With r2SCAN+rVV10, we obtain for Fr2LiPuBr6 in Fm-3m a ΔE_hull of 0.0 meV per atom, a ρ_calc of 5.66 g/cc and a DFT+SOC formation energy of -1.964 eV/atom.